Calculated properties

With r2SCAN, we obtain for Cs2Na12S7 (P-3, No. 147) an average QTAIM atomic volume of Cs of 37.9 Å³, an average QTAIM atomic volume of Na of 10.2 Å³ and an average QTAIM atomic volume of S of 43.5 Å³.
With r2SCAN, we obtain for Cd2ZnBeSe4 (Pmn21, No. 31) a density of 5.33 g/cm^3 and a cohesive energy of the solid of 2.99 eV per atom.
Calculations on MnRh4AuGa2 (P4/mmm, No. 123) with r2SCAN yield a G of 69.6 GPa, a Young's modulus of 187 GPa, a Poisson's coefficient ν of 0.34, a density of 11.7 g/cm^3, a bulk modulus B of 200 GPa and a universal anisotropic index of 0.90.
With r2SCAN shifted to the HSE06 gap, we obtain for SmO(OH) (P21/m, No. 11) (remark: 4f levels left out) an absorption threshold for vertical transitions at α = 1 μm⁻¹ of 5.99 eV, a calculated absorption onset relative to the band gap of 0.51 eV, an absorption threshold for vertical transitions at α = 10 μm⁻¹ of 6.30 eV, an α_direct at λ = 589 nm of 0.00 per μm and a theoretical maximum power conversion efficiency of a 0.5 μm thick solar cell from direct absorption of 0.0 %.
Calculations on BaScMg2 (P4/mmm, No. 123) with r2SCAN yield a g(EF) of 0.84 per eV per atom.
With r2SCAN, we obtain for NiIrPt (P4mm) an average QTAIM charge of Ni of 0.41 e, an average QTAIM charge of Ir of -0.04 e and an average QTAIM charge of Pt of -0.37 e.
With r2SCAN+rVV10, we obtain for C11H12N2O2 (P-1, No. 2) an electron effective mass mn* (density of states) of 22 mₑ, an electron effective density of states (Nc) at room temperature of 2.6e+21 cm⁻³, an energy separation to the next conduction band of 0.00 eV, a mh* of 32 mₑ, a valence-band density-of-states effective mass of 19 mₑ and an effective density of states in the valence band at room temperature of 2e+21 cm⁻³.
With r2SCAN, we obtain for Ba2RhAu (P21/m, No. 11) an average interband ε₂ between 800 and 2500 nm of 24.
With r2SCAN with HSE06 band edges, we obtain for a Cl(O) center in CaV2O6 (calcium metavanadate) (C2/m, No. 12) (site multiplicity 4, Wyckoff letter i, coordinates 0.09, 0, 0.73) a full width at half maximum of the emission band at room temperature for hole capture at charge 0 of 0.61 eV.
Calculations on TaNi2Zn (Fm-3m, No. 225) with r2SCAN yield an interband contribution to ε2 at 3 eV of 17 and an interband contribution to ε2 at 5 eV of 11.
With r2SCAN, we obtain for FeCo2Pd6 (C2/m, No. 12) a principal EFG component Vzz at the Fe site of -1.79 ×10²¹ V/m², an iron electric field gradient (EFG) asymmetry parameter of 0.31, a principal EFG component Vzz at the Co site of 2.08 ×10²¹ V/m², a cobalt electric field gradient (EFG) asymmetry parameter of 0.28, a magnitude of the Co quadrupole coupling constant of 21.2 MHz and a highest ν_NQR(Co) of 4.50 MHz.
Calculations on Ca2Co3Rh2B4 (Fmmm) with r2SCAN yield a g(EF) of 0.40 per eV per atom.
With r2SCAN+U, we obtain for Cr3BO6 (Pnma, No. 62) an energy above hull (E_hull) of 21 meV atom⁻¹ and a density of 4.74 g/cm^3.
With r2SCAN, we obtain for Ta5W4Ir (P4/mmm, No. 123) a Ta 5d contribution to N(EF) in states per eV per Ta atom of 0.34, a W 5d contribution to N(EF) in states per eV per W atom of 0.51 and an Ir 5d contribution to N(EF) in states per eV per Ir atom of 0.51.
Calculations on the (001) face of FeSnF4 (P-1, No. 2) (outermost layer Sn, subsurface 2 F, from the bulk band edges) with HSE06 yield a surface electron affinity of 2.1 eV.
With r2SCAN, we obtain for Sc2NiSi3 (Fmmm, No. 69) a L* value of 75, a CIELAB a* of 1, a b* coordinate in CIELAB colour space of 3 and a CIELAB chroma of 3.